- (1 1 0)-oriented ZnNiAs surface (space group F-43m), NSP calculation: DFT (r2SCAN) work function 4.76 eV